First-principles data

CsRb2Ag3Bi2 [R-3m]
functional: r2SCAN
B_0: 18 GPa

SrRh4As12 [Im-3]
functional: r2SCAN
B_0: 119 GPa

Ti2Pd3In [P-3m1]
functional: r2SCAN
B_0: 152 GPa

Co3Ag2Ni3 [P3m1]
functional: PBEsol
B_0: 188 GPa

CuAlTe2 [I-42d]
functional: r²SCAN+rVV10
B_0: 59 GPa

ZnIn2SnN4 [Pmn2_1]
functional: r2SCAN
B_0: 145 GPa

rutile-type magnesium dihydride
functional: r2SCAN
B_0: 53 GPa
measured: bulk modulus 45 GPa (TiO2 type)

Ti4InSn [C2/m]
functional: r2SCAN
B_0: 118 GPa

Sc2Cu3Zn [P6_3/mmc]
functional: r2SCAN
B_0: 110 GPa

Hg2NI [P6_3/mmc]
functional: PBEsol
B_0: 57 GPa

jadarite NaLiHSiB3O8
functional: HSE06
B_0: 56 GPa

Ga2Ti2O7 [I4/m]
functional: r2SCAN
B_0: 172 GPa

NaLuMg2Cd4Te8 [P-3m1]
functional: r²SCAN+rVV10
B_0: 38 GPa

Zr6GaSb2 [P-62m]
functional: r2SCAN
B_0: 117 GPa

Mg6Cr2RhV9O24 [P-1]
functional: r²SCAN+U
B_0: 180 GPa

Ba2CuF6 [Cmce]
functional: r²SCAN+U
B_0: 60 GPa

ordered La3Ga0.5Al0.5 [I4/mmm]
functional: r2SCAN
B_0: 34 GPa

ordered BaMg0.75Zn0.25 [P4/mmm]
functional: r2SCAN
B_0: 18 GPa

Fe4Rh3 [I4/mmm]
functional: r2SCAN
B_0: 204 GPa

CaAuGe [Pnma]
functional: r2SCAN
B_0: 75 GPa

Zr3AlN [Cmcm]
functional: r²SCAN+rVV10
B_0: 149 GPa

Zr6Ru7Al16 [Fm-3m]
functional: r²SCAN+rVV10
B_0: 160 GPa

FrRbK2Br4 [P2/m]
functional: PET-MAD-S 1.6 (machine-learned potential)
B_0: 12 GPa

MgNi2RhB [P4/mmm]
functional: r2SCAN
B_0: 177 GPa

ordered Ba0.5Sr0.5F [R-3m]
functional: PBEsol
B_0: 37 GPa

TeAsCl [P3m1]
functional: LDA
B_0: 37 GPa

TaNb2AlB8 [P6/mmm]
functional: PET-OMAD-S (machine-learned potential)
B_0: 232 GPa

La2Ni2In [Pbam]
functional: r2SCAN
B_0: 65 GPa

AgHg2InSe4 [I-4]
functional: r²SCAN+rVV10
B_0: 52 GPa

ScNi4Al3 [R-3m]
functional: r2SCAN
B_0: 154 GPa

LaScNi4Ga2 [P-6m2]
functional: r2SCAN
B_0: 103 GPa

ZrAgGa [C2/m]
functional: SevenNet-0 (machine-learned potential)
B_0: 109 GPa